Computed values

We ran r²SCAN+rVV10 on rhombohedral SnSb₂Te₄ [No. 166] and found that its E_form is -0.2 eV atom⁻¹. As measured, SnSb2Te4 (R-3m) has a formation enthalpy of -140.4 kJ/mol, or -0.2079 eV/atom (298 K, EMF). We ran r²SCAN+U on monoclinic CuTiF₆ (copper(II) hexafluorotitanate) [No. 14] and found that its E_form is -2.9 eV atom⁻¹.